Rh2SrB2 (I4/mmm) was studied in r2SCAN, where its root-mean-square Fermi velocity equals 5.21 10⁵ m/s, its plasma frequency along a equals 2.58 eV, its plasma frequency along b equals 2.58 eV and its plasma frequency along c equals 1.78 eV.
Within r2SCAN, RhNiLiSb (P4/nmm) is found to have a root-mean-square Fermi velocity of 4.06 10⁵ m/s and a ratio of the highest to the lowest plasma frequency of 1.58.